Compound & Space group & Theory & Direct optical absorption onset E$_{onset}$ at 10 μm⁻¹ [eV] & 589 nm absorption coefficient due to k-conserving transitions [per μm] & Ideal PCE at 0.5 μm absorber thickness (direct transitions only) [%] \\
\hline
RbPaO$_3$ & Pm$\bar{3}$m, #221 & r2SCAN shifted to the HSE06 gap & 5.77 & 0.00 & 0.0 \\